DFT results

r²SCAN+rVV10 gives C16H28N6O18P4Zn2 in P-1, #2 a modulus of rigidity of 12.8 GPa, a Young's modulus of 33.6 GPa, a Poisson coefficient of 0.32, a density of 2.07 g/cm3, a B of 26.1 GPa and a universal anisotropy index A^U of 2.3.